Simulation summary

Task: estimate the r2SCAN meta-GGA result for tetragonal Au<sub>5</sub>Cu<sub>3</sub> (#123).
Answer: unit-cell volume (8 atoms) 122.4 Å³

Task: estimate the r2SCAN meta-GGA result for orthorhombic Ta<sub>2</sub>BN (#63).
Answer: unit cell volume 174.4 Å³ and number of formula units Z 4

Q: What does r2SCAN meta-GGA give for cubic LaBe<sub>3</sub>N<sub>3</sub> (#223)?
A: The unit cell volume (Z = 2) is 126.4 Å³.

Q: What does r2SCAN meta-GGA give for trigonal Sc<sub>2</sub>YAlN<sub>4</sub> (#156)?
A: The cell volume V (Z = 1) is 111.4 Å³.